Q: What does HSE06 give for GeNi2SiY (Pma2) ((2+2) SL)?
A: The E_form is -0.8 eV per atom.

Task: estimate the r²SCAN+SOC result for Tl2Au2P2Se6 (C2/m) (remark: The undoped crystal's own electrons and holes change the coefficient by 10 μV/K or more up to 10¹⁸ per cm³ at 900 K, and the second set's often at heavier doping and lower temperature too. Those values hang on the gap, and on giving electrons and holes the same relaxation time. r2SCAN usually makes a gap too narrow. HSE06 gives these bands a gap of 1.55 eV).
Answer: intrinsic σ/τ along the most conductive axis at 600 K 0.00028 ×10¹⁸ per Ω m s, intrinsic σ/τ along the most conductive axis at 900 K 0.019 ×10¹⁸ per Ω m s, undoped σ/τ along the second-best conducting axis at 600 K 0.00015 ×10¹⁸ per Ω m s, undoped σ/τ along the second-best conducting axis at 900 K 0.0091 ×10¹⁸ per Ω m s, intrinsic conductivity per relaxation time σ/τ at 600 K along the least conductive axis 0.00011 ×10¹⁸ per Ω m s and intrinsic conductivity per relaxation time σ/τ at 900 K along the least conductive axis 0.0071 ×10¹⁸ per Ω m s